At the PET-MAD, harmonic (on a structure that the potential relaxed and DFT didn't) level, CsSrBi (P4/nmm) (element: Cs) shows a first phononic band gap edge ratio from a machine-learned interatomic potential (upper/lower, 1 when there is no gap) of 1, a ZPE (MLIP) of 12.9 meV atom⁻¹, a S_vib (298 K, MLIP) of 166.5 J/(mol K), a harmonic heat capacity at 298 K by a learned potential of 74.1 J/(mol K), a centroid of the Cs partial VDOS from a machine-learned force field (MLFF) of 45 cm-1 and a one-dimensional root-mean-square displacement of cesium at 298 K (MLIP) of 0.187 Å.
According to a learned potential, harmonic, on a structure that the potential relaxed and DFT didn't, BaSr2As2 (P-3m1) (element: Sr) has a first phononic band gap edge ratio from a machine-learned interatomic potential (upper/lower, 1 when there is no gap) of 1, a ZPE (MLIP) of 20.2 meV atom⁻¹, a S_vib (298 K, MLIP) of 219.0 J/(mol K), a centroid of the Sr partial VDOS from a machine-learned force field (MLFF) of 113 cm-1 and a one-dimensional root-mean-square displacement of strontium at 298 K (MLIP) of 0.118 Å.